First-principles data

* InLa3O6 in Cmc21: r²SCAN Froehlich coupling parameter of the electron polaron 2.10, polaronic binding energy of a conduction electron 130 meV, electron polaron effective mass 0.87 m_e, mean energy of the longitudinal polar phonons 60 meV
* SbSiSe3 in R-3: r2SCAN+rVV10 and r2SCAN Froehlich coupling parameter of the electron polaron 0.590, polaronic binding energy of a conduction electron 12 meV, electron polaron effective mass 0.20 m_e, Fröhlich electron-phonon coupling parameter for holes 1.32, E_bind of the hole polaron 29 meV, m* (hole polaron) 0.94 m_e
* W2CuErO8 in P-1: r²SCAN Froehlich coupling parameter of the electron polaron 3.46, polaronic binding energy of a conduction electron 172 meV, electron polaron effective mass 3.9 m_e, Fröhlich electron-phonon coupling parameter for holes 4.46, E_bind of the hole polaron 226 meV, m* (hole polaron) 9.3 m_e
* γ-lithium orthovanadate: r²SCAN Froehlich coupling parameter of the electron polaron 10.3, mean energy of the longitudinal polar phonons 85 meV
* GaAsO4 (gallium arsenate) in C2221: r²SCAN Froehlich coupling parameter of the electron polaron 1.81, polaronic binding energy of a conduction electron 119 meV, electron polaron effective mass 0.65 m_e, Fröhlich electron-phonon coupling parameter for holes 5.25, E_bind of the hole polaron 365 meV, m* (hole polaron) 19 m_e
* LiSr3TaO6 in R-3c: r²SCAN Froehlich coupling parameter of the electron polaron 3.50, polaronic binding energy of a conduction electron 236 meV, electron polaron effective mass 2.5 m_e, Fröhlich electron-phonon coupling parameter for holes 5.95, mean energy of the longitudinal polar phonons 64 meV
* ZnMgTe2 in R3m: r2SCAN+rVV10 and r2SCAN Froehlich coupling parameter of the electron polaron 0.376, polaronic binding energy of a conduction electron 11 meV, electron polaron effective mass 0.15 m_e, Fröhlich electron-phonon coupling parameter for holes 0.780, E_bind of the hole polaron 23 meV, m* (hole polaron) 0.65 m_e
* BaCu2GeS4 in P3121: r²SCAN Froehlich coupling parameter of the electron polaron 0.481, polaronic binding energy of a conduction electron 14 meV, electron polaron effective mass 0.24 m_e, mean energy of the longitudinal polar phonons 29 meV
* InAgSiS4 in I-4: r²SCAN Froehlich coupling parameter of the electron polaron 0.875, polaronic binding energy of a conduction electron 25 meV, electron polaron effective mass 0.33 m_e, Fröhlich electron-phonon coupling parameter for holes 1.71, E_bind of the hole polaron 48 meV
* Ag2CaBaAs2 in P-3m1: r2SCAN+rVV10 and r2SCAN Froehlich coupling parameter of the electron polaron 0.326, polaronic binding energy of a conduction electron 4.8 meV, electron polaron effective mass 0.043 m_e, Fröhlich electron-phonon coupling parameter for holes 0.544, E_bind of the hole polaron 8.1 meV, m* (hole polaron) 0.17 m_e
* chlorosodalite (Al3Na4Si3O12Cl): r²SCAN Froehlich coupling parameter of the electron polaron 2.92, polaronic binding energy of a conduction electron 172 meV, electron polaron effective mass 0.92 m_e, mean energy of the longitudinal polar phonons 57 meV
* SnSrN2 in I-42d: r²SCAN Froehlich coupling parameter of the electron polaron 0.859, polaronic binding energy of a conduction electron 47 meV, electron polaron effective mass 0.30 m_e, Fröhlich electron-phonon coupling parameter for holes 1.77, E_bind of the hole polaron 100 meV, m* (hole polaron) 1.6 m_e
* cubic BAs in F-43m: r²SCAN Froehlich coupling parameter of the electron polaron 0.004, polaronic binding energy of a conduction electron 0.38 meV, electron polaron effective mass 0.29 m_e, Fröhlich electron-phonon coupling parameter for holes 0.004, E_bind of the hole polaron 0.39 meV, m* (hole polaron) 0.31 m_e
* InLuBa2Se5 in Cmc21: r2SCAN+rVV10 and r2SCAN Froehlich coupling parameter of the electron polaron 1.15, polaronic binding energy of a conduction electron 25 meV, electron polaron effective mass 0.31 m_e, Fröhlich electron-phonon coupling parameter for holes 2.13, E_bind of the hole polaron 46 meV, m* (hole polaron) 1.4 m_e
* V3ScO9 in C2/c: r²SCAN Froehlich coupling parameter of the electron polaron 3.27, polaronic binding energy of a conduction electron 268 meV, electron polaron effective mass 3.7 m_e, mean energy of the longitudinal polar phonons 78 meV
* Pt4TiHf2Sb4 in I-42m: r²SCAN Froehlich coupling parameter of the electron polaron 0.138, polaronic binding energy of a conduction electron 3.3 meV, electron polaron effective mass 0.36 m_e, Fröhlich electron-phonon coupling parameter for holes 0.171, E_bind of the hole polaron 4.0 meV, m* (hole polaron) 0.48 m_e